First-principles data

According to r2SCAN, CaCu2O4 (No. 131) has a unit cell volume of 178.4 Å³ and a number of atoms in the cell of 14. According to r2SCAN+U, NaMoO2 (No. 166) has a conventional cell volume (hexagonal axes) of 140.5 Å³, a number of atoms in the cell of 12 and a volume per atom of 11.71 Å³. At the r2SCAN level, Li2NbSbO6 (No. 148) shows a unit cell volume (hexagonal axes) of 314.3 Å³ and a number of atoms in the cell of 30. At the r2SCAN+rVV10 level, NaBNH5 (No. 61) shows a cell volume of 565.1 Å³, a number of formula units Z of 8 and a volume per atom of 8.830 Å³. At the r2SCAN+rVV10 level, Mg3Si2O5(OH)4 (P31m) shows a volume of the unit cell (18 atoms) of 175.7 Å³. According to OFR2, Ni2Au (No. 139) has a unit cell volume of 76.17 Å³ and a number of formula units Z of 2. At the PBEsol+U level, Y2Ni2Ga (Immm) shows a unit cell volume (Z = 2) of 178.6 Å³. At the PET-OMat-S+D3(BJ) (machine-learned potential) level, Sr2Ca2Mg2As3P (Cm) shows a volume of the conventional unit cell (20 atoms) of 502.7 Å³. At the r2SCAN level, LaIrCoO6 (P312) shows a cell volume V (9 atoms) of 114.6 Å³. According to r2SCAN, Pd5Pt4Bi (No. 139) has a unit cell volume (Z = 4) of 636.0 Å³. According to r2SCAN, CsSc19C14 (No. 87) has a conventional cell volume of 1081 Å³ and a number of atoms in the cell of 68. At the PBE+U level, RbCuCoF5 (No. 74) shows a cell volume (32 atoms) of 498.6 Å³. According to r2SCAN+rVV10, Pt2Si (I4/mmm) has a volume of the conventional unit cell (6 atoms) of 92.28 Å³. At the PBEsol level, MgCdPbSnTe4 (No. 10) shows a unit-cell volume of 235.6 Å³ and a number of formula units Z of 1. According to MS1, Ag2HgGeS4 (I-4) has a unit cell volume of 373.5 Å³ and a number of formula units Z of 2. According to HSE06, Mg2RuGa3 (R-3m) has a conventional cell volume (hexagonal axes, Z = 3) of 297.0 Å³ and a volume per atom of 16.50 Å³.